DFT results

* K₂CdSiTe₄ (space group Fmm2): PET-MAD-S 1.6 (machine-learned potential) unit cell volume 3166 Å³, number of atoms in the cell 96